DFT results

Compound & Symmetry & Case & Theory & Result \\
\hline
C13H6F5NO2 & P-1 & - & r2SCAN+rVV10 shifted to the HSE06 gap & static refractive index n(0) 1.82; clamped-ion dielectric permittivity ε(∞) 3.31; refractive index at a wavelength of 589 nm 1.90; long-wavelength birefringence 0.600; birefringence at a wavelength of 589 nm 0.726; Abbe number (νd) 12 \\
Sr2HfSe4 & Pbam & - & r2SCAN+rVV10 & bulk elastic modulus 51 GPa \\
TaW4MoN6 & P-6m2 & +3% (11-20) biaxial strain, out-of-plane dimension fixed & PET-MAD-S 1.6 (machine-learned potential) & energy relative to the unstrained structure 24.64 meV/atom; average of the two in-plane principal stresses (tension taken as positive) 13.27 GPa \\
Nb3Ir & Pm-3n & evaluated at temperature T = 600 K & r2SCAN meta-GGA & cubic-to-harmonic force ratio in percent at classical thermal displacements 14; Γ_4ph as a percentage of Γ_total for heat-carrying phonons 9; off-diagonal contribution to lattice thermal conductivity in percent 3 \\